With r2SCAN+U, we obtain for orthorhombic Ti3O4 [Fmm2, no. 42] a m*_DOS (electrons) of 0.64 mₑ, a conduction-band effective DOS at 300 K of 1.3e+19 per cm³, an energy difference from the first conduction band to the next with the same spin of 0.23 eV, a hole effective mass mh* of 3.5 mₑ, a mdh* of 6.8 mₑ and a NV (300 K) of 4.5e+20 per cm³.
Calculations on orthorhombic Ga2CuSc [Cmcm, no. 63] with r2SCAN meta-GGA yield an EFG tensor eigenvalue Vzz for Sc of 2.02 ×10²¹ V/m², an EFG asymmetry parameter η at the Sc site of 0.35, a Sc NQCC (absolute value) of 10.8 MHz, a highest ν_NQR(Sc) of 2.28 MHz, an EFG tensor eigenvalue Vzz for Cu of 1.61 ×10²¹ V/m² and an EFG asymmetry parameter η at the Cu site of 0.81.
With GW (G₀W₀@r2SCAN), we obtain for tetragonal VCuAg2Te4 [P-42m, no. 111] a calculated smallest direct gap of 1.30 eV, a quasiparticle renormalization factor Z at the VBM of 0.74, a QP weight at the CBM of 0.65, a calculated E_gap with SO coupling of 1.04 eV and a calculated min. direct gap (incl. SOC) of 1.30 eV.
Calculations on KCa2BiCl8 [P2/m] with r2SCAN+rVV10 yield an EFG tensor eigenvalue Vzz for K of 1.08 ×10²¹ V/m², an EFG asymmetry parameter η at the K site of 0.99, a K NQCC (absolute value) of 1.58 MHz, a highest ν_NQR(K) of 0.910 MHz, an EFG tensor eigenvalue Vzz for Ca of 1.11 ×10²¹ V/m² and an EFG asymmetry parameter η at the Ca site of 0.91.
Calculations on monoclinic AuBi2GdO6 [P2/m, no. 10] (at 600 K) with r2SCAN meta-GGA yield a phonon thermal conductivity of 2.8 W m⁻¹ K⁻¹, an isotope-pure lattice thermal conductivity (LTC) of 2.8 W m⁻¹ K⁻¹, a lattice thermal conductivity κL for 100 nm grains of 2.2 W m⁻¹ K⁻¹, a lattice heat diffusivity of 1.1 mm²/s, an isochoric heat capacity Cv of 2.61 MJ/(m³ K) and an anharmonic phonon linewidth as a percentage of phonon frequency (weighted by heat capacity) of 7.2.
With r2SCAN+DMFT at 600 K with a fixed double counting, paramagnetic, we obtain for trigonal ZnFeTi [P3m1, no. 156] (double counting: fixed, bands: r2scan, kelvin: 600) a PM-state E_gap (DMFT) of 0.0 eV, a max. long-lived local moment mz (DMFT, PM phase) of 0.73 Bohr magnetons and a maximum instantaneous local moment along a single axis (DMFT) of 1.93 Bohr magnetons.
With HSE06 hybrid DFT, we obtain for trigonal Np2HgRb3O9 [P-3m1, no. 164] a calculated band-gap energy of 2.47 eV.
Calculations on triclinic GaPb2CsF8 [P-1, no. 2] with r2SCAN meta-GGA yield a nearest-neighbour Ga–F distance of 1.88 Å, a nearest-neighbour Pb–F distance of 2.28 Å and a nearest-neighbour Cs–F distance of 3.00 Å.
Calculations on Ni2ZnGe [P4/mmm] with r2SCAN meta-GGA (remark: metallic, and in good metals electrons carry most of the heat) yield a ratio of bulk modulus to shear modulus of 4.01, a longitudinal elastic wave velocity (vl) of 5.09 km s⁻¹, a transverse wave speed cT of 2.20 km s⁻¹, a mean sound velocity vm of 2.49 km s⁻¹, a Debye temperature of 325 K and a minimum lattice thermal conductivity κ_min of 1.0 W m⁻¹ K⁻¹.
Calculations on monoclinic V7Ba8O22 [C2/m, no. 12] with r2SCAN+U yield a stiffness matrix element C11 of 157 GPa, a stiffness matrix element C12 of 59.7 GPa, a stiffness matrix element C13 of 61.1 GPa, a stiffness matrix element C22 of 157 GPa, a stiffness matrix element C23 of 57.6 GPa and a stiffness matrix element C33 of 195 GPa.
Calculations on triclinic Ga3In7 [P-1, no. 2] with r2SCAN meta-GGA yield a Fermi-level DOS projected onto In 5s orbitals (per eV per In atom) of 0.083, a Fermi-level DOS projected onto In 5p orbitals (per eV per In atom) of 0.27, a Fermi-level DOS projected onto Ga 4s orbitals (per eV per Ga atom) of 0.079 and a Fermi-level DOS projected onto Ga 4p orbitals (per eV per Ga atom) of 0.28.
With r2SCAN meta-GGA, we obtain for triclinic AgGeF6 [P-1, no. 2] (at 300 K) a v_median of heat carriers along the axis of largest κ of 1.9 km s⁻¹ and a median τ of heat-carrying phonons along the κ_max direction of 4.7 ps.
Calculations on tetragonal Co8W3Ti [P-4m2, no. 115] with HSE12 yield a magnetization M of 1.63 μ_B/atom.
With HSE06 + SOC, we obtain for monoclinic Al3AsTe3 [Cm, no. 8] a thermoelectric power of the undoped crystal at 600 K of -319 μV/K and a thermoelectric power of the undoped crystal at 900 K of -250 μV/K.
Calculations on monoclinic Rh7Sc3P4 [C2/m, no. 12] with r2SCAN meta-GGA yield an average interband dielectric loss factor ε″ over the 800–2500 nm band of 30.
Calculations on orthorhombic Al4CdRu3 [Pmmm, no. 47] with WC (remark: doubtful: it includes the strain energy of another functional's geometry) yield a ΔEf of -0.45 eV/atom.
Calculations on hexagonal In3Au2Y3 [P-62m, no. 189] with r2SCAN meta-GGA yield a Re(ε) at 633 nm of -8.3 and an imaginary permittivity ε″ at 633 nm of 15.
With r2SCAN+rVV10, we obtain for orthorhombic SnK2P2 [Ibam, no. 72] a hole effective mass along the c axis of 0.88 mₑ, a hole effective mass along the b axis of 2.3 mₑ and a hole effective mass along the a axis of 13 mₑ.
Calculations on trigonal Mn2Rb3GeBr9 [P-3m1, no. 164] with r2SCAN+U+rVV10 yield a m* of holes parallel to the (001) plane of 0.84 mₑ and a hole effective mass along the c axis of 6.5 mₑ.
With r2SCAN meta-GGA, we obtain for rhombohedral Al6Ge5(10-11) [R-3c, no. 167] (top layer Al, then Al and Ge) a displacement of surface aluminum atoms away from the middle of the slab of -0.64 Å.
Calculations on tetragonal CoMnScGe2 [I-4m2, no. 119] with r2SCAN meta-GGA yield a maximum ρλ over the transport axes of 19.2 ×10⁻¹⁶ Ω m² and a current spin polarization of 51 %.
Calculations on monoclinic Pt5Cr [Pm, no. 6] (-1.2% uniaxial strain along [010]) with HSE06 hybrid DFT yield a D(E) averaged from about 0.4 eV below to about 0.4 eV above EF of 0.607 states/eV per atom, a maximum local spin moment of 3.469 Bohr magnetons, a ΔE vs. the undeformed cell of 2.490 meV/atom and an axial stress under uniaxial loading (tensile positive) of -4.198 GPa.
Calculations on NiAs-type CoSe [P63/mmc] with r2SCAN meta-GGA yield a Re(ε) at 633 nm of -4.8 and an imaginary permittivity ε″ at 633 nm of 15.
With r2SCAN+U, we obtain for orthorhombic VZnFrF6 [Imma, no. 74] a mean atomic volume of 15.9 Å^3/atom.